Compound & Symmetry & Theory & Maximum phonon frequency ω$_{max}$ at Γ (with NAC) [cm-1] \\
\hline
Mg$_{3}$NiO$_{4}$ & Pm-3m & r²SCAN+U, with HSE06's ε∞ & 681 \\